SnF₂ (P4/nmm, tetragonal)
functional: PET-OMAD-S (machine-learned potential)
unit cell volume: 87.52 Å³
number of formula units Z: 2
volume per atom: 14.59 Å³

Ga₂InB₂P₅ (R3m, rhombohedral)
functional: r2SCAN
unit-cell volume (hexagonal axes, Z = 3): 532.0 Å³

AgSrIBr₅ (P1, triclinic)
functional: PBEsol
volume of the conventional unit cell: 292.0 Å³
number of atoms in the cell: 8
volume per atom: 36.50 Å³

AcBaO₂I (I4mm, tetragonal)
functional: MACE-MPA-0 (machine-learned potential)
conventional cell volume: 279.7 Å³
number of formula units Z: 2

Cu2ZnSnS4 (I-4)
functional: revPBE+D3
volume of the conventional unit cell: 308.8 Å³
number of formula units Z: 2
volume per atom: 19.30 Å³

TiSrF₅ (C2/c, monoclinic)
functional: HSE06
volume of the unit cell (Z = 4): 466.4 Å³

Pd₂VTiSi₄ (P4/mmm, tetragonal)
functional: PET-OMat-S (machine-learned potential)
conventional cell volume: 111.0 Å³
number of atoms in the cell: 8

CrTl₃Cl₅ (Cmcm, orthorhombic)
functional: r²SCAN+U+rVV10
cell volume V: 954.7 Å³
number of atoms in the cell: 36

PtGe₂O₆ (P4₂/mnm, tetragonal)
functional: r2SCAN
conventional cell volume (Z = 2): 177.1 Å³
volume per atom: 9.840 Å³

Cr11Se18 (P2/m)
functional: r2SCAN
unit cell volume (Z = 1): 655.1 Å³

ScSr₈Ba₂₃O₃₂ (P4/mmm, tetragonal)
functional: r²SCAN0
volume of the unit cell (Z = 1): 1258 Å³

Zn₂Rh₄TiMg (I4̄m2, tetragonal)
functional: r2SCAN
conventional cell volume (Z = 4): 443.1 Å³

MnRaSbF (P4/nmm, tetragonal)
functional: r2SCAN
remark: not the ground state; doubtful
unit cell volume (8 atoms): 213.9 Å³
volume per atom: 26.73 Å³

VSnRbCl₆ (P312, trigonal)
functional: r²SCAN+U+rVV10
unit cell volume: 278.1 Å³
number of atoms in the cell: 9

Nb₃ZrC₄ (R3̄m, rhombohedral)
functional: PET-OMAD-S (machine-learned potential)
cell volume V (hexagonal axes): 273.6 Å³
number of atoms in the cell: 24

Sn₂GaMg (Cmmm, orthorhombic)
functional: r2SCAN
volume of the conventional unit cell (Z = 2): 184.9 Å³